Simulation summary

formula	symmetry	case	method	remark	result
Ba3NiO4	R-3	-	r2SCAN+U	-	highest magnetic moment on any atom 1.47 μ_B; spontaneous magnetization 0.00 T; lowest energy among non-FM spin configurations, referenced to FM -1 meV per magnetic atom
Ta3SBr7	Cm	-	HSE06+SOC	-	intrinsic S at T = 900 K (DOS scattering model) -750 μV/K
TiWAl intermetallic	P6_3/mmc	-	DFT-r2SCAN	-	volume 15.5 Å3/atom
ordered ZnGeAs0.5P1.5	C2	point defect Ge_Zn, in the growth that favours it most	r2SCAN with HSE06 band edges	-	E_form at the VBM (q = +2) -0.24 eV; E_form at the VBM (q = +1) 0.77 eV; E_form at the VBM (q = 0) 1.98 eV; E_form at the VBM (q = -1) 4.05 eV; E_form at the VBM (q = -2) 5.52 eV
c-Zr3N4	I-43d	-	DFT-r2SCAN	-	lowest zone-centre optic mode frequency (negative when imaginary) 126.6 cm^-1; orientation-averaged phonon thermal conductivity at room temperature 7.820 W/(m·K); directionally averaged lattice thermal conductivity at room temperature without isotope scattering 7.944 W/(m·K)
Ruddlesden-Popper Sr2MnO4	-	-	SevenNet-l3i5 (machine-learned potential)	not the ground state	lowest zone-centre optic mode frequency (negative when imaginary) 111.4 cm^-1
SrTiO3	R-3c	Co on Ti's site	DFT-HSE06	By its imaginary polar vibration the perfect crystal would distort at 0 K, and these numbers are for the undistorted form	E(3+/2+) - E_VBM 0.23 eV; E_CBM - E(3+/2+) 3.17 eV; E(2+/+) - E_VBM 0.24 eV; E_CBM - E(2+/+) 3.16 eV; E(+/0) - E_VBM 0.40 eV; E_CBM - E(+/0) 3.00 eV
ordered HfTiGe0.5Si0.5	P4mm	-	DFT-r2SCAN	-	formation energy -0.76 eV per atom